First-principles data

Y-Al compound Y2Al (P6_3/mmc, No. 194) by r²SCAN → absorption of a small sphere in water (400 to 700 nm) 18 μm²/μm³, absorption of a small sphere in water (700 to 1350 nm) 5.6 μm²/μm³
Zr5CSb3 (P6_3/mcm, No. 193) by r²SCAN → absorption of a small sphere in water (400 to 700 nm) 13 μm²/μm³, absorption of a small sphere in water (700 to 1350 nm) 5.3 μm²/μm³
Mn-Fe-Rh compound MnFeRh6 (P4/mmm, No. 123) by r²SCAN → absorption of a small sphere in water (400 to 700 nm) 8.6 μm²/μm³, absorption of a small sphere in water (700 to 1350 nm) 2.1 μm²/μm³
YZrRuIr (P4mm) by r²SCAN → absorption of a small sphere in water (400 to 700 nm) 15 μm²/μm³, absorption of a small sphere in water (700 to 1350 nm) 4.8 μm²/μm³
Ta4NbW4 (I4/mmm) by r²SCAN → absorption of a small sphere in water (400 to 700 nm) 13 μm²/μm³, absorption of a small sphere in water (700 to 1350 nm) 5.1 μm²/μm³
Co7Rh (P-6m2) by r²SCAN → absorption of a small sphere in water (400 to 700 nm) 9.4 μm²/μm³, absorption of a small sphere in water (700 to 1350 nm) 3.4 μm²/μm³
W-Pd-Pt compound WPdPt6 (P4/mmm, No. 123) by r²SCAN → absorption of a small sphere in water (400 to 700 nm) 9.0 μm²/μm³, absorption of a small sphere in water (700 to 1350 nm) 2.0 μm²/μm³
calcium tantalum platinum germanide (Ca2TaPt4Ge3) (P-4m2, No. 115) by r²SCAN → absorption of a small sphere in water (400 to 700 nm) 15 μm²/μm³, absorption of a small sphere in water (700 to 1350 nm) 6.9 μm²/μm³
La-Ag-Au compound La2AgAu3 (Imm2, No. 44) by r²SCAN → absorption of a small sphere in water (400 to 700 nm) 29 μm²/μm³, absorption of a small sphere in water (700 to 1350 nm) 7.0 μm²/μm³
Y3Cu4Ge2Si2 (Immm, No. 71) by r²SCAN → absorption of a small sphere in water (400 to 700 nm) 12 μm²/μm³, absorption of a small sphere in water (700 to 1350 nm) 4.9 μm²/μm³
Mn-Ru compound MnRu3 (P6_3/mmc, No. 194) by r²SCAN → absorption of a small sphere in water (400 to 700 nm) 5.8 μm²/μm³, absorption of a small sphere in water (700 to 1350 nm) 2.7 μm²/μm³
Mg-Ti-Pd-Au compound MgTiPdAu (F-43m, No. 216) by r²SCAN → absorption of a small sphere in water (400 to 700 nm) 19 μm²/μm³, absorption of a small sphere in water (700 to 1350 nm) 7.6 μm²/μm³